Q: What does DFT (r2SCAN) give for Ti₂V₃C₄ [C2/m]?
A: The imaginary part of the dielectric constant due to interband transitions at 0.5 eV is 58, the imaginary part of the dielectric constant due to interband transitions at 0.75 eV is 42, the imaginary part of the dielectric constant due to interband transitions at 1 eV is 35, the imaginary part of the dielectric constant due to interband transitions at 1.25 eV is 31, the imaginary part of the dielectric constant due to interband transitions at 1.5 eV is 24 and the imaginary part of the dielectric constant due to interband transitions at 2 eV is 18.

Q: What does DFT (r2SCAN) give for Y₂NiSn [P2₁/m]?
A: The imaginary part of the dielectric constant due to interband transitions at 3 eV is 9.1 and the imaginary part of the dielectric constant due to interband transitions at 5 eV is 9.4.

Q: What does DFT (r2SCAN) give for TaNb₂B₆ [P6/mmm]?
A: The imaginary part of the dielectric constant due to interband transitions at 3 eV is 6.8 and the imaginary part of the dielectric constant due to interband transitions at 5 eV is 10.

Q: What does DFT (r2SCAN) give for Ca₂RuO₄ [I4/mmm]?
A: The imaginary part of the dielectric constant due to interband transitions at 3 eV is 2.3 and the imaginary part of the dielectric constant due to interband transitions at 5 eV is 2.8.

Task: estimate the DFT (r2SCAN) result for Y₄Rh₇Ge₆ [Im-3m].
Answer: imaginary part of the dielectric constant due to interband transitions at 0.5 eV 62, imaginary part of the dielectric constant due to interband transitions at 0.75 eV 26, imaginary part of the dielectric constant due to interband transitions at 1 eV 16, imaginary part of the dielectric constant due to interband transitions at 1.25 eV 16, imaginary part of the dielectric constant due to interband transitions at 1.5 eV 22 and imaginary part of the dielectric constant due to interband transitions at 2 eV 27

Q: What does DFT (r2SCAN) give for LaYAu₂Ga₂ [P-3m1]?
A: The imaginary part of the dielectric constant due to interband transitions at 0.5 eV is 20, the imaginary part of the dielectric constant due to interband transitions at 0.75 eV is 33, the imaginary part of the dielectric constant due to interband transitions at 1 eV is 37, the imaginary part of the dielectric constant due to interband transitions at 1.25 eV is 30, the imaginary part of the dielectric constant due to interband transitions at 1.5 eV is 22 and the imaginary part of the dielectric constant due to interband transitions at 2 eV is 16.

Task: estimate the DFT (r2SCAN) result for TiCu₅Sn₂ [P4/mmm].
Answer: imaginary part of the dielectric constant due to interband transitions at 3 eV 15 and imaginary part of the dielectric constant due to interband transitions at 5 eV 8.1

Task: estimate the DFT (r2SCAN) result for Mg₄Rh₃Zn [I4/mmm].
Answer: imaginary part of the dielectric constant due to interband transitions at 3 eV 8.4 and imaginary part of the dielectric constant due to interband transitions at 5 eV 4.6